DFT results

| formula | space group | method | remark | result |
|---|---|---|---|---|
| FeGa2(PO4)3 | C2 | r²SCAN+U | - | conventional cell volume (36 atoms) 473.0 Å³ |
| tetragonal O5 Sc2 Se1 Sr3 | P4/mmm | N12 | - | unit cell volume 178.7 Å³; number of atoms in the cell 11 |
| monoclinic B2 Ga1 Pt2 | C2/m | r2SCAN | - | cell volume 484.8 Å³; number of atoms in the cell 40; volume per atom 12.12 Å³ |
| Sr3OTe2 | Pnma | r2SCAN | - | cell volume V (24 atoms) 757.2 Å³ |
| orthorhombic Rh2 Ta1 | Cmmm | r²SCAN+SOC | - | volume of the conventional unit cell (12 atoms) 178.6 Å³ |
| trigonal Co1 Nb1 O6 Sn1 | P-31c | r²SCAN+U+rVV10 | - | unit cell volume 188.6 Å³; number of formula units Z 2 |
| tetragonal As2 Ca2 Cs1 Rb1 | P4mm | r²SCAN+rVV10 | - | unit cell volume 212.3 Å³; number of atoms in the cell 6 |
| ZrCoN2 | R-3m | SevenNet-0 (machine-learned potential) | not the ground state; doubtful: it relaxed to a cell whose proportions differ from the given one's by over 8% | unit-cell volume (hexagonal axes, 12 atoms) 120.5 Å³ |
| tetragonal Cu1 Mg1 Si2 Sr1 | I-4m2 | PBEsol | - | cell volume 191.3 Å³; number of formula units Z 2; volume per atom 19.13 Å³ |
| triclinic In1 Sn1 Zn1 | P-1 | r2SCAN | - | cell volume V (Z = 2) 138.4 Å³ |
| Li2SbNbO6 | R3 | MACE-MPA-0 (machine-learned potential) | - | cell volume V (hexagonal axes) 326.8 Å³; number of formula units Z 3 |
| rhombohedral Hg1 S2 Se2 Zn3 | R3m | r2SCAN | - | cell volume (hexagonal axes, 24 atoms) 544.4 Å³; volume per atom 22.68 Å³ |